Computed values

Crystal  Symmetry  System  Theory  Remark  Result
Hf7Co2Sn2  Imm2  -  r2SCAN  -  interband ε2 (3 eV) 15; interband ε2 (5 eV) 10
Ca3LaFe4O12  Pm, No. 6  -  r2SCAN+U  -  largest spin moment within a sphere 3.70 μB; best other order less best altermagnet -47 meV per magnetic atom
CaZnSbF  P4/nmm, No. 129  300 K  r2SCAN  -  lattice thermal conductivity 2.0 W/(m K); isotopically pure lattice thermal conductivity 2.0 W/(m K); lattice thermal conductivity in 100 nm grains 1.6 W/(m K); lattice thermal diffusivity 0.99 mm²/s; isochoric heat capacity 1.97 MJ/(m³ K); heat capacity weighted anharmonic linewidth percent of frequency 4.5
CaRh2Ga  P63/mmc, No. 194  -  r2SCAN  -  theoretical band gap 0.00 eV
Zr6AuBi2  P-62m, No. 189  -  r2SCAN  -  formation energy -0.46 eV per atom
antifluorite dilithium oxide  -  Cr_{Li} center, substituted fraction x = 1/32  PBEsol  -  net spin moment of the cell 4.999 μB; largest spin moment on one atom 3.882 μB
BaSrZn2O2Se2  P3m1  -  r2SCAN  -  hole mass (in the ab plane) 0.78 m_e; hole mass (along c) 3.2 m_e
Y3Ti2Al9  Immm, No. 71  -  r2SCAN  -  bulk modulus 87 GPa
Cu5Zn4In  P4/mmm  +0.8% uniaxial strain along [110]  r2SCAN-L  -  theoretical band gap 0.00 eV
BiGaCrO6  P42nm, No. 102  -  HSE06  -  theoretical least direct gap 2.47 eV; theoretical band gap with spin-orbit coupling 2.29 eV
melt-quenched amorphous 90.7SiO2-3.1B2O3-6.2SrO (mol%)  -  -  r2SCAN+rVV10  a learned potential made the glass  density 2.362 g/cm³; Young's modulus 64.875 GPa; mean coordination of the cations 4.108; mean bond length 1.711 Å; formation energy -2.963 eV/atom
Ca[B(OH)4]2  P-1  -  r2SCAN+rVV10 and r2SCAN  -  electron Frohlich coupling 2.52; electron polaron binding 195 meV; electron polaron mass 0.89 m_e; hole Frohlich coupling 7.74; mean longitudinal polar phonon 75 meV
Sr2MgAu  Amm2  -  r2SCAN  -  mean Bader charge (Sr) 1.22 e; mean Bader charge (Mg) -0.07 e; mean Bader charge (Au) -2.38 e
RbK2OF  P21/m, No. 11  -  r2SCAN  -  electron effective mass 0.57 electron masses
melt-quenched amorphous 44.3SiO2-42HfO2-13.6Al2O3 (mol%)  -  -  r2SCAN+rVV10  a learned potential made the glass  electronic dielectric constant 3.02; static dielectric constant 8.59
BaLaCuS4  I4mm, No. 107  -  PBEsol  -  lowest optical phonon at the zone centre (negative if imaginary) 69.16 cm⁻¹
CaRu2Zn2C  P4/mmm, No. 123  -  r2SCAN  -  reflectance (450 nm) 48 %; reflectance (550 nm) 45 %; reflectance (633 nm) 43 %; reflectance (650 nm) 41 %
LiGaO2  Pna21  holes  r2SCAN + SOC  -  Seebeck coefficient at 900 K (doping 1e+18 per cm³) 816 μV/K; Seebeck coefficient at 900 K (doping 1e+19 per cm³) 618 μV/K; Seebeck coefficient at 900 K (doping 1e+20 per cm³) 420 μV/K; Seebeck coefficient at 900 K (doping 1e+21 per cm³) 232 μV/K
titanium(II) telluride  P63/mmc, No. 194  -  r2SCAN+rVV10  -  magnetic moment 0.00 μB per atom
KCoO2  P4/nmm, No. 129  300 K  r2SCAN+U  -  cubic forces at classical thermal displacements percent of harmonic 19; four phonon percent of heat carrying phonons scattering 12; tunnelling percent of conductivity 2
La4PtAu3Ge8  Cm  -  PBEsol  -  formation energy -0.78 eV per atom
Cs2KPaSe4  P2/m, No. 10  -  r2SCAN+rVV10  -  elastic constant (C44) 19.9 GPa; elastic constant (C55) 12.1 GPa; elastic constant (C66) 15.0 GPa; elastic constant (C15) -1.4 GPa; elastic constant (C25) 6.7 GPa; elastic constant (C35) -2.0 GPa
Sr3InO  C2/c, No. 15  -  r2SCAN+rVV10  -  field gradient Vzz (In) 8.80 ×10²¹ V/m²; field gradient's asymmetry (In) 0.23; quadrupole coupling size (In) 164 MHz; highest NQR line (In) 27.3 MHz; field gradient Vzz (O) 2.18 ×10²¹ V/m²; field gradient's asymmetry (O) 0.04
titanium pyroarsenate  P21/c, No. 14  -  r2SCAN  -  elastic constant (C44) 43.8 GPa; elastic constant (C55) 33.0 GPa; elastic constant (C66) 48.2 GPa; elastic constant (C15) -0.3 GPa; elastic constant (C25) -8.0 GPa; elastic constant (C35) 8.3 GPa